{"formula": "KCuC2N2", "sg": "R-3m, no. 166", "xc": "PBEsol", "remark": "doubtful: two programs disagree under PBEsol", "atomic volume [Å^3/atom]": 22.2}
{"formula": "Sc2V4Zn3C3", "sg": "C2/c, no. 15", "xc": "r2SCAN", "DOS at E_F [per eV per atom]": 0.53}